Calculated properties

## C18H20N2NiO4 (space group P-1)
r2SCAN+rVV10 results
gap slope with pressure: -12.4 meV/GPa
calculated gap slope with log volume: 0.17 eV
calculated least direct gap slope with log volume: 0.12 eV
hydrostatic bulk modulus: 13.6 GPa

## trigonal CsHgInI6 (space group P312)
DFT-LDA results
bulk modulus: 13 GPa

## triclinic Fe2Al13 (space group P-1)
r2SCAN meta-GGA results
bulk modulus: 100 GPa

## monoclinic Na4NiU3N8 (space group C2/m)
r2SCAN meta-GGA results
distance to the next valence band: 0.15 eV